crystal, symmetry, functional, "unit-cell volume (hexagonal axes, 45 atoms) [Å³]"
Pt6Al5In3Si, R3, HSE06, 770.9